formula  symmetry  method  result
Ga₄Mo₃O₁₆Zn₄  P6₃mc  r2SCAN with independent particles and HSE06's gap, where absorption reaches 1 per μm  photon energy at which absorption reaches 1 per μm 3.04 eV
FeSi₂W₂  Immm  r2SCAN meta-GGA  density 12.23 g/cm³; cohesive energy 6.07 eV/atom; states at Fermi level 0.45 per eV per atom